We ran EAM (force field) on AlCo$_{5}$ (P$\bar{6}$2m) and found that its cell volume is 71.07 Å³ and its number of atoms in the cell is 6.

We ran r2SCAN meta-GGA on layered lithium niobite and found that its cell volume is 76.18 Å³ and its number of atoms in the cell is 8.

We ran r2SCAN meta-GGA on BaFe2O2Se2 (C2/m) and found that its cell volume is 315.4 Å³, its number of atoms in the cell is 14 and its volume per atom is 22.53 Å³.

We ran r2SCAN meta-GGA on KPtSn (Pnma) and found that its cell volume (12 atoms) is 293.0 Å³.

We ran r2SCAN+rVV10 on Nb2CSb2 (P-3m1) and found that its cell volume is 96.75 Å³ and its number of atoms in the cell is 5.

When AgOSc$_{3}$ (Cmcm) is calculated with r2SCAN meta-GGA, the cell volume is 344.8 Å³ and the number of atoms in the cell is 20.

We ran r2SCAN meta-GGA on Ir$_{3}$NiW$_{4}$ (Amm2) and found that its cell volume (16 atoms) is 231.5 Å³.

We ran r2SCAN meta-GGA on La$_{2}$N$_{3}$Ti (C2/c) and found that its cell volume is 770.9 Å³, its number of atoms in the cell is 48 and its volume per atom is 16.06 Å³.

When As$_{3}$Ga$_{3}$InSb (Pm) is calculated with r2SCAN meta-GGA, the cell volume (8 atoms) is 204.8 Å³.

When Ag$_{2}$As$_{5}$Ge$_{2}$PSi$_{2}$ (P1) is calculated with DFT (PBEsol), the cell volume is 267.5 Å³, the number of formula units Z is 1 and the volume per atom is 22.29 Å³.

When Ba$_{2}$MoO$_{6}$Y (C2/m) is calculated with r2SCAN+U, the cell volume (Z = 2) is 297.6 Å³.

When zirconium oxide (Pbcn) is calculated with rigid-ion Morse (force field), the cell volume is 151.6 Å³, the number of atoms in the cell is 12 and the volume per atom is 12.63 Å³.

We ran HSE12s on Ta5Ru (C2/m) and found that its cell volume (12 atoms) is 205.2 Å³ and its volume per atom is 17.10 Å³.

We ran DFT (PBEsol) on Hg$_{2}$STe (P$\bar{4}$m2) and found that its cell volume is 118.9 Å³, its number of formula units Z is 1 and its volume per atom is 29.74 Å³.

We ran r2SCAN meta-GGA on LaScY (R3m) and found that its cell volume (hexagonal axes) is 281.7 Å³, its number of atoms in the cell is 9 and its volume per atom is 31.30 Å³.

We ran DFT (PBE) on AlGa3B2P6 (Pm) and found that its cell volume (12 atoms) is 210.1 Å³.